KCeSe2 [R-3m] by r2SCAN+rVV10 shifted to the HSE06 gap -> energy at which direct absorption first reaches 1 per micrometre 3.14 eV, computed absorption onset relative to the band gap 0.20 eV, energy at which direct absorption first reaches 10 per micrometre 5.15 eV, 589 nm absorption coefficient due to k-conserving transitions 0.00 per μm, maximum theoretical PV efficiency for a 0.5-micrometer-thick absorber (direct absorption only) 2.3 %
RbAgScCl5 [C2/c] by r2SCAN+rVV10 shifted to the HSE06 gap -> energy at which direct absorption first reaches 1 per micrometre 4.33 eV, computed absorption onset relative to the band gap 0.20 eV, energy at which direct absorption first reaches 10 per micrometre 4.70 eV, 589 nm absorption coefficient due to k-conserving transitions 0.00 per μm, maximum theoretical PV efficiency for a 0.5-micrometer-thick absorber (direct absorption only) 0.0 %
Ba2BiNpO6 [C2/m] by r2SCAN shifted to the HSE06 gap -> energy at which direct absorption first reaches 1 per micrometre 3.24 eV, computed absorption onset relative to the band gap 0.33 eV, energy at which direct absorption first reaches 10 per micrometre 4.29 eV, 589 nm absorption coefficient due to k-conserving transitions 0.00 per μm, maximum theoretical PV efficiency for a 0.5-micrometer-thick absorber (direct absorption only) 2.4 %
C3H6N2O2S [P21/c] by r2SCAN+rVV10 shifted to the HSE06 gap -> energy at which direct absorption first reaches 1 per micrometre 5.24 eV, computed absorption onset relative to the band gap 0.04 eV, energy at which direct absorption first reaches 10 per micrometre 5.30 eV, 589 nm absorption coefficient due to k-conserving transitions 0.00 per μm, maximum theoretical PV efficiency for a 0.5-micrometer-thick absorber (direct absorption only) 0.0 %
C10H9F3N2O [P21] by r2SCAN+rVV10 shifted to the HSE06 gap -> energy at which direct absorption first reaches 1 per micrometre 3.87 eV, computed absorption onset relative to the band gap 0.01 eV, energy at which direct absorption first reaches 10 per micrometre 3.88 eV, 589 nm absorption coefficient due to k-conserving transitions 0.00 per μm, maximum theoretical PV efficiency for a 0.5-micrometer-thick absorber (direct absorption only) 0.1 %
La4Ti3O12 [R-3] by r2SCAN shifted to the HSE06 gap -> energy at which direct absorption first reaches 1 per micrometre 4.64 eV, computed absorption onset relative to the band gap 0.06 eV, energy at which direct absorption first reaches 10 per micrometre 4.85 eV, 589 nm absorption coefficient due to k-conserving transitions 0.00 per μm, maximum theoretical PV efficiency for a 0.5-micrometer-thick absorber (direct absorption only) 0.0 %
YBO3 [Pnma] by r2SCAN shifted to the HSE06 gap -> energy at which direct absorption first reaches 1 per micrometre 7.27 eV, computed absorption onset relative to the band gap 0.60 eV, energy at which direct absorption first reaches 10 per micrometre 7.65 eV, 589 nm absorption coefficient due to k-conserving transitions 0.00 per μm, maximum theoretical PV efficiency for a 0.5-micrometer-thick absorber (direct absorption only) 0.0 %
KNa2InCl6 [R3] by r2SCAN+rVV10 shifted to the HSE06 gap -> energy at which direct absorption first reaches 1 per micrometre 5.32 eV, computed absorption onset relative to the band gap 0.06 eV, energy at which direct absorption first reaches 10 per micrometre 5.58 eV, 589 nm absorption coefficient due to k-conserving transitions 0.00 per μm, maximum theoretical PV efficiency for a 0.5-micrometer-thick absorber (direct absorption only) 0.0 %